{"formula": "Be4Te3O", "sg": "P-43m, No. 215", "xc": "GFN1-xTB (tight binding)", "volume of the conventional unit cell (Z = 1) [Å³]": 144.1}
{"formula": "Cs3TaTe2Po2", "sg": "Fmm2, No. 42", "xc": "HSE06", "conventional cell volume (32 atoms) [Å³]": 1643, "volume per atom [Å³]": 51.35}
{"formula": "In2Ga6Te3Se5", "sg": "P3m1", "xc": "PBE+D3(BJ)", "unit cell volume (16 atoms) [Å³]": 443.7}
{"formula": "CaMg5P4", "sg": "P-3m1", "xc": "HSE06", "unit cell volume [Å³]": 204.3, "number of formula units Z": 1}
{"formula": "Hf4Mn5Fe3", "sg": "Amm2, No. 38", "xc": "r2SCAN", "unit cell volume (Z = 2) [Å³]": 362.9}
{"formula": "Sc3Ga2AlN6", "sg": "Cm", "xc": "PET-OMat-S (machine-learned potential)", "cell volume V (Z = 2) [Å³]": 303.6}
{"formula": "LiHgPS4", "sg": "I-4, No. 82", "xc": "PBEsol", "conventional cell volume [Å³]": 324.5, "number of formula units Z": 2}
{"formula": "CaF2-type PtGa2", "xc": "r2SCAN", "cell volume V (12 atoms) [Å³]": 209.2}
{"formula": "GaAlP2", "sg": "R3m, No. 160", "xc": "r²SCAN+rVV10+SOC", "unit cell volume (hexagonal axes) [Å³]": 486.5, "number of formula units Z": 6}
{"formula": "CaHgO2", "sg": "P6_3/mmc, No. 194", "xc": "MACE-MPA-0 (machine-learned potential)", "unit cell volume (8 atoms) [Å³]": 144.4}
{"formula": "La2CoRh3Pt6", "sg": "C2/m, No. 12", "xc": "HSE06", "remark": "not the ground state; doubtful", "cell volume (Z = 2) [Å³]": 431.5}
{"formula": "manganese aluminum", "sg": "P4/mmm, No. 123", "xc": "PBEsol", "unit cell volume [Å³]": 25.49, "number of formula units Z": 1, "volume per atom [Å³]": 12.75}
{"formula": "Rb4Ge(P2S6)2", "sg": "C2/c", "xc": "r2SCAN", "conventional cell volume (84 atoms) [Å³]": 2406}
{"formula": "LaPdGe", "sg": "P4/nmm, No. 129", "xc": "r2SCAN", "unit cell volume (6 atoms) [Å³]": 137.8}
{"formula": "CsKS", "sg": "P4/nmm, No. 129", "xc": "PBEsol", "cell volume V [Å³]": 207.5, "number of atoms in the cell": 6}
{"formula": "Ge3P4", "sg": "P63/m", "xc": "PBE", "unit cell volume [Å³]": 338.0, "number of atoms in the cell": 14}
{"formula": "SnSi3S8", "sg": "C2, No. 5", "xc": "r2SCAN", "conventional cell volume [Å³]": 575.2, "number of formula units Z": 2}
{"formula": "Ba4Mg3Zn", "sg": "P4/mmm, No. 123", "xc": "r²SCAN+SOC", "volume of the unit cell (8 atoms) [Å³]": 317.4}
{"formula": "Ca3AsIBr2", "sg": "P4/mmm, No. 123", "xc": "r2SCAN", "unit cell volume (7 atoms) [Å³]": 219.3, "volume per atom [Å³]": 31.33}
{"formula": "cobalt monoaluminide", "sg": "C2/m, No. 12", "xc": "PET-OMat-S (machine-learned potential)", "unit cell volume (Z = 6) [Å³]": 145.5}
{"formula": "AlB2P3", "sg": "P3m1", "xc": "PBE0-1/3", "cell volume (6 atoms) [Å³]": 85.05, "volume per atom [Å³]": 14.17}
{"formula": "Mg2ZnS3", "sg": "Cmc2_1, No. 36", "xc": "r²SCAN+rVV10", "conventional cell volume (Z = 4) [Å³]": 514.6}
{"formula": "MgPt2", "sg": "P-3m1", "xc": "r²SCAN+rVV10", "volume of the unit cell [Å³]": 45.66, "number of atoms in the cell": 3}
{"formula": "FeIr2Ni", "sg": "I-4m2", "xc": "SevenNet-l3i5 (machine-learned potential)", "volume of the conventional unit cell (8 atoms) [Å³]": 101.7}
{"formula": "caesium bifluoride", "sg": "I4/mcm, No. 140", "xc": "LDA", "unit cell volume [Å³]": 263.5, "number of formula units Z": 4}
{"formula": "rock-salt lanthanum monoarsenide", "xc": "MACE-MPA-0 (machine-learned potential)", "unit cell volume [Å³]": 238.7, "number of atoms in the cell": 8}
{"formula": "Rh4NiCu5", "sg": "P3m1, No. 156", "xc": "PBEsol", "cell volume (10 atoms) [Å³]": 123.7, "volume per atom [Å³]": 12.37}
{"formula": "rhodium monophosphide", "sg": "P6_3/mmc, No. 194", "xc": "r2SCAN", "unit-cell volume [Å³]": 57.70, "number of atoms in the cell": 4}
{"formula": "IrCo2GeSi2", "sg": "P4mm, No. 99", "xc": "PBEsol", "cell volume (Z = 1) [Å³]": 71.06}
{"formula": "BaCaLi2Zn2", "sg": "P-3m1, No. 164", "xc": "r2SCAN", "cell volume V [Å³]": 164.9, "number of atoms in the cell": 6, "volume per atom [Å³]": 27.48}
{"formula": "beta-BaZn2As2", "sg": "I4/mmm", "xc": "r²SCANh", "unit-cell volume (Z = 2) [Å³]": 230.6, "volume per atom [Å³]": 23.06}
{"formula": "La2Ag3Au", "sg": "Pmm2", "xc": "r2SCAN", "cell volume V [Å³]": 147.4, "number of formula units Z": 1}